Computed values

r²SCAN+rVV10 run on BaSn2Bi in Cmcm finished: reflectance at a wavelength of 450 nm = 54 %, reflectance at a wavelength of 550 nm = 55 %, reflectance at a wavelength of 633 nm = 55 %, reflectance at a wavelength of 650 nm = 54 %